[HSE06 hybrid DFT] β-Ga2O3 [C2/m], Be on Ga's site next to Sn on Ga's site (remark: shallow levels aren't counted): highest stable charge = 1 e, lowest stable charge = 0 e